First-principles data

## MgO(100)/CaTe(100) junction
r2SCAN+rVV10 with HSE06 band edges results
valence offset (film less substrate): -2.49 eV
conduction offset (film less substrate): 2.18 eV

## GaAs(110)/AlInAs2(100) [zincblende (110)] junction, fit 3
HSE06 results
remark: this method missed its lab check
valence offset (film less substrate): 0.14 eV
conduction offset (film less substrate): 0.06 eV

## MgSe2(100)/Te(10-10) junction
r2SCAN+rVV10 with HSE06 band edges results
valence offset (film less substrate): -1.05 eV
conduction offset (film less substrate): 1.20 eV

## Fm-3m K2Se(111) on P21/m HfSe3(001)
r2SCAN+rVV10 with HSE06 band edges results
valence offset (film less substrate): 0.41 eV
conduction offset (film less substrate): 2.54 eV

## I-42m Cu2ZnGeS4(001) on Pnma MoO3(100)
r2SCAN+rVV10 with HSE06 band edges results
valence offset (film less substrate): 2.47 eV
conduction offset (film less substrate): 0.93 eV

## rhombohedral MoS2(0001)/AgYTe2(100) junction
r2SCAN+rVV10 with HSE06 band edges results
valence offset (film less substrate): 0.215 eV
conduction offset (film less substrate): 0.189 eV

## LiAlSi(110)/HgCdTe2(100) [zincblende (110)] junction
r2SCAN+rVV10 with HSE06 band edges results
valence offset (film less substrate): 0.88 eV
conduction offset (film less substrate): 0.91 eV

## Sr2Sn(001)/Ba3As2O8(01-12) junction
r2SCAN+rVV10 with HSE06 band edges results
valence offset (film less substrate): 5.33 eV
conduction offset (film less substrate): -0.41 eV

## P-4m2 Ga2AsP(100) [zincblende (110)] on F-43m CuBr(110)
HSE06 results
remark: not checked against measurements
valence offset (film less substrate): 0.28 eV
conduction offset (film less substrate): -0.13 eV

## Fm-3m NaCl(110) on P-4m2 CdZnTe2(100) [zincblende (110)], fit 2
r2SCAN+rVV10 with HSE06 band edges results
valence offset (film less substrate): -2.88 eV
conduction offset (film less substrate): 2.27 eV

## PbS(100)/LaSF(001) junction
r2SCAN+rVV10 with HSE06 band edges results
valence offset (film less substrate): 1.72 eV

## Sr2GeSe4(100)/GeSe(001) junction
r2SCAN+rVV10 with HSE06 band edges results
valence offset (film less substrate): -1.54 eV
conduction offset (film less substrate): -0.24 eV